Calculated properties

## MgCdSe2 (Pc)
r²SCAN+rVV10 results
√⟨u²⟩ per Cartesian component for Mg at 0 K: 0.063 Å
√⟨u²⟩ per Cartesian component for Cd at 0 K: 0.048 Å
√⟨u²⟩ per Cartesian component for Se at 0 K: 0.047 Å